Fe2GeRu (space group F-43m) was studied in r2SCAN, where its wavelength (dip in reflectance) equals 430 nm and its reflectance (dip in reflectance) equals 44 %.

AgLa (space group Cmcm) was studied in r2SCAN, where its wavelength (dip in reflectance) equals 420 nm and its reflectance (dip in reflectance) equals 42 %.

Within r²SCAN+rVV10, PrSbTe (space group P4/nmm) is found to have a wavelength (dip in reflectance) of 570 nm and a reflectance (dip in reflectance) of 27 %.

Ag5Au6Zn (space group Cmmm) was studied in r2SCAN, where its wavelength (dip in reflectance) equals 440 nm and its reflectance (dip in reflectance) equals 43 %.

Within r2SCAN, IrO4Rh (space group Cmmm) is found to have a wavelength (dip in reflectance) of 530 nm and a reflectance (dip in reflectance) of 22 %.

GeInY2 (space group P21/m) was studied in r2SCAN, where its wavelength (dip in reflectance) equals 600 nm and its reflectance (dip in reflectance) equals 40 %.

RhRu4Zr5 (space group P4/mmm) was studied in r2SCAN, where its wavelength (dip in reflectance) equals 440 nm and its reflectance (dip in reflectance) equals 46 %.

HfPdSb (space group Pnma) was studied in r2SCAN, where its wavelength (dip in reflectance) equals 440 nm and its reflectance (dip in reflectance) equals 44 %.

Within r2SCAN, CoFe2Rh (space group P4/mmm) is found to have a wavelength (dip in reflectance) of 580 nm and a reflectance (dip in reflectance) of 52 %.

Ho6Zn23 (space group Fm-3m) was studied in r2SCAN, where its wavelength (dip in reflectance) equals 480 nm and its reflectance (dip in reflectance) equals 56 %.

Sc4PTeSe2 (space group P2/m) was studied in r2SCAN, where its wavelength (dip in reflectance) equals 560 nm and its reflectance (dip in reflectance) equals 24 %.

Within r2SCAN, Rh2CuBi (space group Fm-3m) is found to have a wavelength (dip in reflectance) of 480 nm and a reflectance (dip in reflectance) of 43 %.

Sr3YS4 (space group Cmmm) was studied in r²SCAN+rVV10, where its wavelength (dip in reflectance) equals 690 nm and its reflectance (dip in reflectance) equals 2 %.

Sc2Zn3In3 (space group Pm) was studied in r2SCAN, where its wavelength (dip in reflectance) equals 420 nm and its reflectance (dip in reflectance) equals 51 %.

Al5Ba2Ca3Si5 (space group P-6m2) was studied in r2SCAN, where its wavelength (dip in reflectance) equals 720 nm and its reflectance (dip in reflectance) equals 35 %.

CuHfMgNi (space group F-43m) was studied in r2SCAN, where its wavelength (dip in reflectance) equals 510 nm and its reflectance (dip in reflectance) equals 37 %.